First-principles data

SCAN run on MgZr₃C (Pm3̄m, no. 221) finished: unit cell volume (5 atoms) = 96.57 Å³
MACE-MPA-0 (machine-learned potential) run on LiTiO₂ (I4₁/amd, no. 141) finished: volume of the unit cell = 145.2 Å³, number of formula units Z = 4
r2SCAN run on BaRuAgP (P4/nmm, no. 129) finished: unit cell volume = 187.7 Å³, number of atoms in the cell = 8
r2SCAN run on Ca₃NdO₄ (R3̄m, no. 166) finished: unit-cell volume (hexagonal axes, Z = 3) = 343.4 Å³, volume per atom = 14.31 Å³
LAK run on CsRb2Na2SiP3 (Cmce) finished: unit cell volume = 2030 Å³, number of atoms in the cell = 72
vdW-DF run on RuPtAl2 (P4/mmm) finished: cell volume = 58.09 Å³, number of atoms in the cell = 4, volume per atom = 14.52 Å³
PBEsol run on Li₃NbS₂Se₂ (Cc, no. 9) finished: volume of the unit cell = 918.5 Å³, number of atoms in the cell = 32
r2SCAN run on GeTiO₄ (P2/c, no. 13) finished: unit-cell volume = 116.8 Å³, number of formula units Z = 2
r2SCAN run on Ta₆Mo (I4/mmm, no. 139) finished: conventional cell volume (14 atoms) = 247.2 Å³
PBEsol run on W₄Ru₃ (R3m, no. 160) finished: cell volume (hexagonal axes, 21 atoms) = 314.4 Å³, volume per atom = 14.97 Å³
MS-B86bl run on SnCdSSe (P2/m, no. 10) finished: unit cell volume (8 atoms) = 193.5 Å³
HSE12 run on Pb₂GeSi₉ (P3m1, no. 156) finished: cell volume (12 atoms) = 274.7 Å³, volume per atom = 22.89 Å³
r2SCAN run on Bi₂InO₅ (Pnma, no. 62) finished: unit cell volume = 475.2 Å³, number of atoms in the cell = 32
PBEsol run on Au₃NbS₃Te (R3m, no. 160) finished: unit cell volume (hexagonal axes, 24 atoms) = 619.4 Å³
PBEsol run on TiNb₅N₆ (R32, no. 155) finished: volume of the conventional unit cell (hexagonal axes, 36 atoms) = 376.4 Å³
PBE+D3(BJ) run on BiVS₄ (P2/m, no. 10) finished: unit cell volume = 121.2 Å³, number of formula units Z = 1, volume per atom = 20.20 Å³
PBEsol run on Ta₂RuAl₃ (P6₃/mmc, no. 194) finished: conventional cell volume = 181.3 Å³, number of atoms in the cell = 12
r²SCAN+D3(BJ) run on ZnLa₂ (P4/mmm, no. 123) finished: volume of the conventional unit cell (Z = 2) = 174.5 Å³
r²SCAN+rVV10 run on SrCu₂As₂ (I4/mmm, no. 139) finished: volume of the unit cell (10 atoms) = 187.1 Å³, volume per atom = 18.71 Å³
r2SCAN run on Ba₅SrAg₃ (C2/m, no. 12) finished: unit cell volume (36 atoms) = 1674 Å³, volume per atom = 46.49 Å³
MACE-MPA-0 (machine-learned potential) run on PaCl4 (I41/amd) finished: conventional cell volume (Z = 4) = 553.2 Å³
HSE06 run on BaSr₂Ag₄ (Immm, no. 71) finished: cell volume = 449.5 Å³, number of atoms in the cell = 14
r2SCAN run on VFe2B2 (Pmma) finished: unit cell volume (20 atoms) = 185.8 Å³
PBE run on Pt₄Ni₂Ge₃ (Amm2, no. 38) finished: volume of the unit cell (18 atoms) = 268.6 Å³